Calculated properties

Task: estimate the r²SCAN result for Rb2HfF6 (Fm-3m).
Answer: calculated energy band gap 8.1 eV